Calculated properties

Rb2PdF2Cl2 in Cmmm, neutral Cl interstitial, 28-atom cell by r2SCAN → greatest distance moved by any host atom 0.455 angstrom
orthorhombic Cd3Zn2S2Te3 in Imm2, no. 44, neutral Cd interstitial, supercell size: 30 atoms by r2SCAN → greatest distance moved by any host atom 2.065 angstrom
trigonal HfTaNbC3 in P3m1, no. 156, neutral O interstitial, supercell size: 48 atoms by r2SCAN → greatest distance moved by any host atom 0.241 angstrom
trigonal Hf2Zr2S5Se3 in P3m1, no. 156, neutral Li interstitial, supercell size: 36 atoms by r2SCAN+D3(BJ) → greatest distance moved by any host atom 0.134 angstrom
monoclinic NaLa2TlTe4 in P2/m, no. 10, neutral Cu interstitial, supercell size: 32 atoms by r2SCAN → greatest distance moved by any host atom 0.406 angstrom
triclinic Fe9O10 in P-1, no. 2, neutral Fe interstitial, supercell size: 38 atoms by r2SCAN (remark: not the ground state; doubtful: the result may have an error that comes from the set-up or the analysis) → greatest distance moved by any host atom 2.683 angstrom
cubic IrPt7 in Fm-3m, no. 225, neutral H interstitial, supercell size: 32 atoms by r2SCAN → greatest distance moved by any host atom 0.094 angstrom
triclinic ordered Sn0.4375Si0.0625Ge0.5 in P1, no. 1, neutral F interstitial, supercell size: 32 atoms by r2SCAN → greatest distance moved by any host atom 0.408 angstrom
Pb2Sn2SeTe3 in R-3m, neutral H interstitial, 32-atom cell by r2SCAN → greatest distance moved by any host atom 0.411 angstrom